With r2SCAN, we obtain for LaYTeO6 [#163] an electron band mass of 1.60 m₀.
With MS-B86bl, we obtain for BaCuZnIn [#160] (fixed BaPtZnIn cell) a calculated band-gap energy of 0.00 eV.